Calculated properties

| compound | symmetry | functional | remark | result |
|---|---|---|---|---|
| S6 Si1 Zn4 | Cc | r2SCAN | signs depend on the cell's orientation | piezoelectric tensor component e11 -0.13 C/m²; piezoelectric tensor component e12 -0.01 C/m²; piezoelectric tensor component e13 0.07 C/m²; piezoelectric tensor component e15 -0.05 C/m²; piezoelectric tensor component e24 -0.09 C/m²; piezoelectric tensor component e26 0.10 C/m² |
| Ag1 Ba1 F6 Pd1 | P1 | r²SCAN and HSE06 | signs depend on the cell's orientation | piezoelectric tensor component e11 -0.06 C/m²; piezoelectric tensor component e12 -0.31 C/m²; piezoelectric tensor component e13 -0.23 C/m²; piezoelectric tensor component e14 0.01 C/m²; piezoelectric tensor component e15 0.04 C/m²; piezoelectric tensor component e16 0.10 C/m² |
| Sr3CaNi2W2O12 | P1 | r²SCAN+U and HSE06 | signs depend on the cell's orientation | piezoelectric tensor component e31 0.10 C/m²; piezoelectric tensor component e32 -0.14 C/m²; piezoelectric tensor component e33 0.04 C/m²; piezoelectric tensor component e34 -0.11 C/m²; piezoelectric tensor component e35 -0.05 C/m²; piezoelectric tensor component e36 0.00 C/m² |
| beta-Cu2HgI4 | - | r²SCAN+rVV10 and r²SCAN | signs depend on the cell's orientation | piezoelectric tensor component e14 -0.25 C/m²; piezoelectric tensor component e36 -0.26 C/m² |
| Cu1 La3 S7 Si1 | P6_3 | r2SCAN | signs depend on the cell's orientation | piezoelectric tensor component e14 0.05 C/m²; piezoelectric tensor component e15 0.20 C/m²; piezoelectric tensor component e31 0.40 C/m²; piezoelectric tensor component e33 -0.46 C/m² |
| monoclinic Cu2SiS3 | - | r2SCAN | signs depend on the cell's orientation | piezoelectric tensor component e11 0.14 C/m²; piezoelectric tensor component e12 -0.05 C/m²; piezoelectric tensor component e13 -0.03 C/m²; piezoelectric tensor component e15 0.05 C/m²; piezoelectric tensor component e24 0.06 C/m²; piezoelectric tensor component e26 -0.08 C/m² |
| Ga1 O6 Y3 | Cmc2_1 | r2SCAN | signs depend on the cell's orientation | piezoelectric tensor component e15 0.30 C/m²; piezoelectric tensor component e24 0.20 C/m²; piezoelectric tensor component e31 -0.06 C/m²; piezoelectric tensor component e32 -0.23 C/m²; piezoelectric tensor component e33 0.21 C/m² |
| ordered Cd0.5Zn0.5S | Cm | r2SCAN | signs depend on the cell's orientation | piezoelectric tensor component e11 0.28 C/m²; piezoelectric tensor component e12 -0.08 C/m²; piezoelectric tensor component e13 -0.16 C/m²; piezoelectric tensor component e15 0.10 C/m²; piezoelectric tensor component e24 -0.23 C/m²; piezoelectric tensor component e26 -0.10 C/m² |
| Al1 Cu1 Hg2 S4 | I-4 | r2SCAN | signs depend on the cell's orientation | piezoelectric tensor component e14 -0.48 C/m²; piezoelectric tensor component e15 0.04 C/m²; piezoelectric tensor component e31 0.00 C/m²; piezoelectric tensor component e36 -0.55 C/m² |
| Mg2ZnO3 | Cc | r2SCAN | signs depend on the cell's orientation | piezoelectric tensor component e11 0.64 C/m²; piezoelectric tensor component e12 -0.63 C/m²; piezoelectric tensor component e13 0.00 C/m²; piezoelectric tensor component e15 0.45 C/m²; piezoelectric tensor component e24 0.46 C/m²; piezoelectric tensor component e26 -0.63 C/m² |